DFT results

Within GGA-PBEsol, tetragonal Ta4Rh5 [I4/mmm] is found to have a unit cell volume (18 atoms) of 274.7 Å³. Within r2SCAN+rVV10, orthorhombic LiCuAl2Se4 [P2221] is found to have a volume of the conventional unit cell (Z = 2) of 351.4 Å³ and a volume per atom of 21.96 Å³. trigonal In3GaSe3S [P3m1] was studied in SevenNet-l3i5+D3(BJ) (machine-learned potential), where its volume of the unit cell (8 atoms) equals 220.7 Å³ and its volume per atom equals 27.59 Å³. Within PBE+D3(BJ), orthorhombic InB5N3P3 [Amm2] is found to have a unit cell volume (Z = 2) of 317.0 Å³. Within HSE, Rb3K2LiBi2 [R-3m] is found to have a cell volume (hexagonal axes, 24 atoms) of 1013 Å³. tetragonal TiIrCo2 [P4/mmm] was studied in r²SCAN, where its unit cell volume (4 atoms) equals 49.12 Å³ and its volume per atom equals 12.28 Å³. tetragonal In4N2PAs [I-4] was studied in r2SCANh, where its unit cell volume equals 325.1 Å³ and its number of formula units Z equals 2. Y2InSn [Amm2] was studied in GGA-PBEsol, where its unit cell volume (8 atoms) equals 215.4 Å³. monoclinic Mn16SiGe [C2/m] was studied in vdW-DF2, where its cell volume equals 418.4 Å³ and its number of formula units Z equals 2. Within r²SCAN, tetragonal CrAgAl2 [P4/mmm] is found to have a cell volume V of 1240 Å³ and a number of formula units Z of 20. rhombohedral Hf2NO [R-3m] was studied in MACE-MPA-0 (machine-learned potential) (remark: doubtful: it relaxed to a cell whose proportions differ from the given one's by over 8%), where its volume of the unit cell (hexagonal axes, 12 atoms) equals 142.2 Å³. Within r²SCAN, cubic NbMn4In [F-43m] is found to have a unit cell volume (24 atoms) of 406.6 Å³ and a volume per atom of 16.94 Å³. Within r2SCAN+rVV10, monoclinic Si2CO2 [C2] is found to have a unit-cell volume of 452.0 Å³ and a number of formula units Z of 8. monoclinic K3Mn(AsO4)2 [C2/m] was studied in r2SCAN+U, where its cell volume equals 409.1 Å³ and its number of atoms in the cell equals 28. monoclinic MgNb2O2F8 [C2/m] was studied in rVV10, where its unit-cell volume equals 414.4 Å³ and its number of formula units Z equals 2. monoclinic Na2CuV2F14 [C2] was studied in r2SCAN+U+rVV10, where its volume of the conventional unit cell equals 956.1 Å³ and its number of atoms in the cell equals 76.